* TaNb3O8 (space group Immm), (001) surface, 10.5 Å film: PBEsol D(E) averaged from about 0.2 eV below to about 0.2 eV above EF 0.488 states/eV per atom
* Zn3BeSe4 (space group I-42m): HSE06 calculated Eg^dir 2.98 eV
* C₆H₈Ag₂N₄O₆S (111̄) surface (space group #2), outermost layer H (out of AgCHO), subsurface HO (out of HO₂), a half layer of H, CNO, a half layer of H, O (out of HO₂), AgH, CH₂N₂SO, C, AgCO (out of AgCHO) and H, from the bulk band edges: r2SCAN+rVV10 surface IP 5.6 eV
* Y2MnNi2 (space group Immm): r2SCAN density of states at the Fermi level 0.78 per eV per atom
* HgCd2S3 (space group Cc), holes: HSE06 with spin–orbit coupling Seebeck coefficient (1e+18 cm⁻³ doping, 300 K) 583 μV/K, Seebeck coefficient (1e+19 cm⁻³ doping, 300 K) 386 μV/K, Seebeck coefficient (1e+20 cm⁻³ doping, 300 K) 197 μV/K, Seebeck coefficient (1e+21 cm⁻³ doping, 300 K) 59 μV/K
* orthorhombic LaGaO₃(001)/cubic GaSb(110) interface: r2SCAN+rVV10 W_sep 0.77 J m-2, shortest nearest-neighbor distance across the interface 1.93 Å, potential step due to the interface dipole -0.40 eV
* Co₀.₇₅Sc₀.₂₅Pt₃ (space group #221), random solid solution: r2SCAN average Co–Pt nearest-neighbor distance 2.75 Å, average Sc–Pt nearest-neighbor distance 2.79 Å
* Cu₂PrSi₂ (space group #139): r2SCAN bulk modulus B 118 GPa